| formula | case | functional | remark | result | measured |
|---|---|---|---|---|---|
| Pt(110)/SrTiO3(110) interface, coincidence cell 2 | - | r2SCAN+rVV10 with HSE06 band edges | this method failed a lab check: a barrier's change between two metals on one substrate | n-type Schottky barrier 0.868 eV; p-type Schottky barrier 2.47 eV | Pt on SrTiO3: Schottky barrier for electrons 0.6 eV (n-type, in air) |
| Pt(111)/Ta3N5(001) interface, coincidence cell 2 | - | r2SCAN+rVV10 with HSE06 band edges | this method failed a lab check: a barrier's change between two metals on one substrate | n-type Schottky barrier 0.973 eV; p-type Schottky barrier 1.26 eV | - |
| ZnO(10-10)/Y2In interface | - | r2SCAN with HSE06 band edges | this method failed its lab check | n-type Schottky barrier -0.06 eV; p-type Schottky barrier 2.56 eV | - |
| H as an interstitial at the interface of Pt(001) on GaN(0001) | 1.42×10¹⁴ per cm² | r2SCAN | the cell has a built-in field; a lone dopant may differ; an idealized interface; this method failed its lab check on Si and Ge | Schottky barrier height for electrons 1.56 eV; p-type SBH 0.79 eV | - |
| 6H-SiC(0001)/Pt3Zn interface | - | r2SCAN with HSE06 band edges | this method failed its lab check | n-type Schottky barrier 1.52 eV; p-type Schottky barrier 1.39 eV | - |
| V3Sb(111)/TbVO4(100) interface | - | r2SCAN+rVV10 with HSE06 band edges | this method failed a lab check: a barrier's change between two metals on one substrate; 4f levels left out | n-type Schottky barrier 0.415 eV; p-type Schottky barrier 4.04 eV | - |
| YIr2(100)/RbI(100) interface | - | r2SCAN+rVV10 with HSE06 band edges | this method failed a lab check: a barrier's change between two metals on one substrate | n-type Schottky barrier 1.22 eV; p-type Schottky barrier 3.38 eV | - |
| a-Al0.9Zn0.1O1.24N0.14/4H-SiC interface | - | r2SCAN with hybrid band edges | a learned potential made the glass; this method failed a lab check: barrier for electrons | ΔEc (barrier for electrons) 0.746 eV | - |
| 1L-WSe2 in contact with Nb(110) | - | r2SCAN+rVV10 with HSE06 band edges | this method failed a lab check: a barrier's change between two contacts, against spectra | n-type Schottky barrier 0.731 eV; p-type Schottky barrier 1.018 eV | - |
| Ti(0001)/YVO4(100) | - | r2SCAN+rVV10 with HSE06 band edges | - | n-type Schottky barrier 0.17 eV | - |
| amorphous Al1O1.09N0.27 on SiGe | - | r2SCAN with hybrid band edges | a learned potential made the glass; this method failed its lab check | ΔEc (barrier for electrons) 2.068 eV; ΔEv (barrier for holes) 2.974 eV | - |
| InP(100)/TiN interface | - | r2SCAN with HSE06 band edges | this method failed a lab check: a barrier's change between two contacts on one III–V crystal; this method failed a lab check: a barrier's change between two nitrides or other such compounds on Si or Ge | n-type Schottky barrier 0.33 eV; p-type Schottky barrier 1.01 eV | - |
| Cu3Al(100)/ScVO4(101) interface | - | r2SCAN+rVV10 with HSE06 band edges | this method failed a lab check: a barrier's change between two metals on one substrate | n-type Schottky barrier 0.47 eV; p-type Schottky barrier 3.66 eV | - |
| P21/c MoO2(10-1) on Cc Cu2SiS3(010) | - | r2SCAN+rVV10 with HSE06 band edges | this method failed a lab check: a barrier's change between two metals on one substrate | n-type Schottky barrier 1.79 eV; p-type Schottky barrier 0.72 eV | - |
| Yb on AlGaSb2(110) | - | r2SCAN with HSE06 band edges | this method failed a lab check: a barrier's change between two contacts on one III–V crystal; this method failed a lab check: a barrier's change between two nitrides or other such compounds on Si or Ge | n-type Schottky barrier 0.33 eV; p-type Schottky barrier 0.52 eV | - |
| Pt(111)/Hf2N2S(0001) interface | - | r2SCAN+rVV10 with HSE06 band edges | this method failed a lab check: a barrier's change between two metals on one substrate | n-type Schottky barrier 0.412 eV; p-type Schottky barrier 1.34 eV | - |